LuO4Tl2Y (P3m1) | r2SCAN | unit-cell volume: 138.1 Å³ | number of formula units Z: 1 | volume per atom: 17.26 Å³
thallium monosulfide (TlS) (I4/mcm) | PBE | volume of the unit cell (32 atoms): 821.3 Å³
SnGe (F-43m) | PET-OMat-S (machine-learned potential) | cell volume: 239.9 Å³ | number of formula units Z: 4 | volume per atom: 29.99 Å³
MgAg4Sn (F-43m) | HISS+SOC | unit cell volume (Z = 4): 475.7 Å³ | volume per atom: 19.82 Å³
BiPTl2 (I-42d) | PBEsol | unit-cell volume: 528.9 Å³ | number of formula units Z: 4 | volume per atom: 33.06 Å³
dolomite C2CaMgO6 | PBE | cell volume (hexagonal axes, 30 atoms): 330.4 Å³
As7Cr7O48Sn8TaY (Cmm2) | r²SCAN+U | unit cell volume: 1538 Å³ | number of atoms in the cell: 144 | volume per atom: 10.68 Å³
ordered In0.5Ga0.5P0.75As0.25 (R3m) | TM | volume of the unit cell (hexagonal axes): 559.1 Å³ | number of atoms in the cell: 24